{"compound": "tetragonal Cu2Li2NbNi9Sb4", "space_group": "I4/mmm, No. 139", "method": "r²SCAN", "unit cell volume [Å³]": 504.7, "number of formula units Z": 2, "volume per atom [Å³]": 14.02}
{"compound": "orthorhombic As2CdSr2", "space_group": "Cmc2_1, No. 36", "method": "r²SCAN+rVV10", "unit cell volume (Z = 4) [Å³]": 570.4, "volume per atom [Å³]": 28.52}